DFT results

AgFeO(SeO₃) in P-1 was studied in r²SCAN+U+rVV10, where its density equals 5.46 g/cm³ and its energy above competing phases equals 97 meV/atom.